Computed values

SrNiIn3 [I4mm]; DFT-r2SCAN; cell volume V: 243.8 Å³; number of atoms in the cell: 10
Rb2MgGeTe4 [C2/c]; r²SCAN+rVV10; cell volume V: 2466 Å³; number of atoms in the cell: 64